First-principles data

r²SCAN+rVV10 run on CsZr4N5 [R-3m] finished: unit cell volume (hexagonal axes) = 421.5 Å³, number of atoms in the cell = 30
r2SCAN run on In3Ga2P3As2 [R3m] finished: unit cell volume (hexagonal axes, 30 atoms) = 736.9 Å³, volume per atom = 24.56 Å³
HSE06+D3 run on norsethite barium magnesium carbonate [R-3c] finished: unit cell volume (hexagonal axes) = 720.0 Å³, number of atoms in the cell = 60
r2SCAN run on Ba2MgGe2 [P4/mbm] finished: unit cell volume = 312.1 Å³, number of formula units Z = 2
r2SCAN run on SrZnAl [P-6m2] finished: unit cell volume (Z = 1) = 77.13 Å³
PBEsol run on RbMnCl3 [P4/mbm] (remark: not the ground state) finished: unit cell volume = 248.2 Å³, number of formula units Z = 2
optB88-vdW run on Cs2MgGe3Se8 [P2_12_12_1] finished: unit cell volume (Z = 4) = 1749 Å³, volume per atom = 31.24 Å³
LAK run on MgY2Li [P4mm] finished: unit cell volume = 111.9 Å³, number of formula units Z = 1
PBEsol run on RbInPo [P2_1/m] finished: unit cell volume = 244.6 Å³, number of formula units Z = 2
rev-vdW-DF2 run on PbCuO2 [P4/nmm] finished: unit cell volume = 127.3 Å³, number of formula units Z = 2
TPSS run on GeC7 [Cm] finished: unit cell volume (Z = 2) = 117.2 Å³
r2SCAN run on TiNb2Ir5 [Pbam] finished: unit cell volume = 243.4 Å³, number of formula units Z = 2
HSE06 run on Ba3GeO4 [Pmn2_1] finished: unit cell volume (16 atoms) = 328.2 Å³, volume per atom = 20.51 Å³
r2SCAN run on Ni3Bi2S2 [R-3m] finished: unit cell volume (hexagonal axes) = 448.4 Å³, number of atoms in the cell = 21
PBEsol run on KNaCdSiS2Se2 [P1] finished: unit cell volume (Z = 1) = 193.8 Å³
r²SCAN+U+rVV10 run on Cu2NpCl6 [P2_1/c] finished: unit cell volume (18 atoms) = 432.9 Å³
r2SCAN run on CrTaN2 [R3m] finished: unit cell volume (hexagonal axes) = 118.1 Å³, number of formula units Z = 3, volume per atom = 9.840 Å³
HSE06+D3 run on C6H6AlIO2 [P-1] finished: unit cell volume = 396.8 Å³, number of formula units Z = 2
LDA run on YCu4Al [F-43m] finished: unit cell volume (Z = 4) = 335.7 Å³
PET-OMat-S (machine-learned potential) run on CoAgSb2 [P-3m1] finished: unit cell volume = 81.87 Å³, number of formula units Z = 1
r²SCAN+rVV10 run on RbBeSb [P6_3/mmc] finished: unit cell volume = 175.9 Å³, number of atoms in the cell = 6, volume per atom = 29.31 Å³
PET-OMat-S (machine-learned potential) run on MnP-type iridium monosilicide [Pnma] finished: unit cell volume (8 atoms) = 116.2 Å³, volume per atom = 14.53 Å³
SCAN run on Sr2SSe [P4/mmm] finished: unit cell volume = 116.6 Å³, number of formula units Z = 1
HISS run on WPt [Pmma] finished: unit cell volume (4 atoms) = 59.85 Å³